First-principles data

## As3 Ga1 In3 P1 in Amm2
DFT-r2SCAN results
conventional cell volume (16 atoms): 421.4 Å³

## Pd in Fm-3m
DFT-PBEsol results
conventional cell volume: 58.33 Å³
number of atoms in the cell: 4

## NaCl-type SrSe
DFT-PBEsol results
conventional cell volume (Z = 4): 238.8 Å³

## SbGaBN3 in Cm
DFT-PBEsol results
conventional cell volume (12 atoms): 130.6 Å³

## Ir5PtAl6 in Cmmm
DFT-r2SCAN results
conventional cell volume (24 atoms): 326.6 Å³

## Co2 Cu2 Ni1 in P1
EAM (force field) results
conventional cell volume (Z = 1): 56.64 Å³
volume per atom: 11.33 Å³

## C1 Ge4 Si1 Sn2 in Cm
PET-MAD-S 1.6 (machine-learned potential) results
conventional cell volume: 348.3 Å³
number of atoms in the cell: 16
volume per atom: 21.77 Å³

## Al1 Cu21 Ir2 in P2/m
DFT-r2SCAN results
conventional cell volume: 284.0 Å³
number of formula units Z: 1

## Cd1 Mg1 O3 Zn1 in Cm
DFT (LDA) results
conventional cell volume: 308.7 Å³
number of formula units Z: 4
volume per atom: 12.86 Å³

## Pt4InBi2Te in P-6m2
DFT-r2SCAN results
conventional cell volume: 176.0 Å³
number of formula units Z: 1

## Al1 C1 O1 Tl1 in P6_3mc
MACE-MPA-0 (machine-learned potential) results
conventional cell volume (Z = 2): 110.3 Å³

## Al3 Cu2 Ru1 in P-3m1
r2SCAN+SOC results
conventional cell volume: 78.16 Å³
number of atoms in the cell: 6
volume per atom: 13.03 Å³